crystal  space group  method  remark  result
TaNb5W6  Immm  r2SCAN meta-GGA  -  tantalum 5d density of states at the Fermi energy per eV per tantalum atom 0.47; niobium 4d density of states at the Fermi energy per eV per niobium atom 0.45; tungsten 5d density of states at the Fermi energy per eV per tungsten atom 0.59
Ba2MnGaS5  Cmc21  r2SCAN+rVV10  -  Ga quadrupolar coupling constant C_Q (absolute value) 21.0 MHz; highest zero-field quadrupole resonance frequency of the Ga nuclei 10.5 MHz
Tl2CeO2F2  I4/mmm  r2SCAN meta-GGA  -  computed bandgap 2.28 eV
double perovskite Ca₂ScOsO₆  -  r2SCAN meta-GGA  without LO-TO splitting  ω_max(Γ) 789 cm^-1
amorphous AlYOxNy (Al:Y = 67:33, O:N = 72:28)  -  r2SCAN+rVV10  a learned potential made the glass  ρ 3.898 g/cc; E-modulus 135.710 GPa; average cation coordination number 4.846; mean nearest-neighbour bond distance 2.042 Å; formation energy per atom -2.840 eV/atom
Ba8AgIn2  C2/m  r2SCAN meta-GGA  -  plasma frequency 1.21 eV; root-mean-square Fermi velocity 1.94 ×10⁵ m/s; ρ_0λ product 69.3 ×10⁻¹⁶ Ω m²; ħω_p,min 0.81 eV; ω_p,max 1.71 eV; resistivity–mean free path product along the best axis 37.3 ×10⁻¹⁶ Ω m²
SrYCuSeS₂  Cmcm, orthorhombic  r2SCAN meta-GGA  -  hole effective mass along [100] 0.53 m_0; c-axis hole effective mass 1.1 m_0; b-axis hole effective mass 5.2 m_0
Al (001)–rock salt-type LiF (110) interface  -  r2SCAN+rVV10 with HSE06 band edges  -  Φ_Bn 4.69 eV